Simulation summary

| Crystal | Space group | Theory | Remark | E_f [eV per atom] | measured |
|---|---|---|---|---|---|
| Sc6Rh5 | Immm | r2SCAN | - | -0.95 | - |
| CuSO₄·H₂O | #2 | r2SCAN+U | - | -1.28 | formation enthalpy -1083 kJ/mol for CuSO4(H2O) (298 K) |
| Hf₂CoN | #63 | r2SCAN | - | -0.95 | - |
| RuFeCu₄ | #47 | r2SCAN | doubtful: it includes the strain energy of another functional's geometry | 0.23 | - |
| BaSnP₂Se₈ | #147 | r2SCAN+rVV10 | - | -0.56 | - |
| CsIn₂AcI₆ | #146 | r2SCAN+rVV10 | - | -1.22 | - |
| TiW₂AlC₂ | #194 | LAK | doubtful: it includes the strain energy of another functional's geometry | -0.40 | - |
| AlCoB | #129 | r2SCAN | - | -0.21 | - |